Simulation summary

Mg4Pt4Sc5 in No. 87 by r²SCAN -> D(EF) with spin-orbit interaction 0.70 per eV per atom, cohesive energy with SOC 4.52 eV per atom
La3Tl in No. 221 by r²SCAN -> D(EF) with spin-orbit interaction 1.12 per eV per atom